Simulation summary

According to HSE06 + spin-orbit coupling, electrons as charge carriers in SnTa3S6 in P63/mcm has a Seebeck coefficient at 600 K (doping 1e+18 per cm³) of 19 μV/K, a Seebeck coefficient at 600 K (doping 1e+19 per cm³) of 19 μV/K, a Seebeck coefficient at 600 K (doping 1e+20 per cm³) of 20 μV/K and a Seebeck coefficient at 600 K (doping 1e+21 per cm³) of 25 μV/K. At the SCAN+rVV10 level, a neutral Ni-on-Cu antisite in Ni3CuAl2 in P4/mmm (24 atoms per supercell, pure elements as reference) shows a formation energy of 0.2 eV. According to r2SCAN+rVV10, NbC(001) with a Ru(0001) overlayer has a work of separation of 3.74 J/m², a work of adhesion (at most twice the metal's surface energy) of 3.74 J/m², a contact angle of 81 degrees and a spacing of 2.09 Å. According to r2SCAN, LaPt3Ge in I4mm has an absorption of a small sphere in water (400 to 700 nm) of 15 μm²/μm³ and an absorption of a small sphere in water (700 to 1350 nm) of 5.4 μm²/μm³. According to r2SCAN+rVV10 with HSE06 band edges, orthorhombic CaZrO3(010) covered by tetragonal NbPd3(001) (remark: this method failed a lab check: a barrier's change between two metals on one substrate) has an electron barrier of 1.65 eV and a hole barrier of 3.99 eV. According to r2SCAN shifted to the HSE06 gap, PrSbO4 in P21/c has a refractive index at long wavelengths of 1.89, an electronic permittivity of 3.58, a refractive index at 589 nm of 1.92, a birefringence at long wavelengths of 0.039, a birefringence at 589 nm of 0.041 and a Abbe number of 44. At the PBEsol level, Fr2KAlCl6 in Fm-3m shows a formation energy of -1.9 eV/atom. At the rigid-ion Morse (force field) level, Ni2GeO4 in Fd-3m (at 4 GPa) shows a lowest optical phonon at the zone centre (negative if imaginary) of 168.6 cm⁻¹. At the PBEsol level, the (100) surface plane of Ti4NbGe3 in I4/mcm (10.0 Å thick film) shows a work function of 4.2 eV. According to r2SCAN+rVV10 with HSE06 band edges, cubic ZrO2(111) covered by cubic YMg(111) (remark: this method failed a lab check: a barrier's change between two metals on one substrate) has an electron barrier of 0.51 eV and a hole barrier of 4.48 eV. At the PBEsol level, Ag3Rh3Ir6Al4 in Cm (4 GPa) shows a volume of 14 Å³/atom. According to r2SCAN + spin-orbit coupling, La2Ni9Al in Cmmm has an orbital moments (spins along c, La) of -0.002 μB. According to MACE-MPA-0 (machine-learned potential), CoNiAl4O8 in F-43m (remark: not the ground state) has a volume of 10 Å³/atom. According to r2SCAN, TiAl2 on CdS(10-10) has an interface energy of 0.49 J/m². According to r2SCAN, LaAu9Sn2 in R-3m has a plasma frequency of 3.68 eV, a rms Fermi velocity of 4.93 ×10⁵ m/s, a resistivity times mean free path of 19.5 ×10⁻¹⁶ Ω m², a lowest plasma frequency of 3.48 eV, a highest plasma frequency of 4.05 eV and a resistivity times mean free path along best axis of 17.1 ×10⁻¹⁶ Ω m². According to r2SCAN, Ba2ScAsO6 in Fm-3m (remark: without LO-TO splitting) has a highest zone-center phonon frequency of 716 cm-1.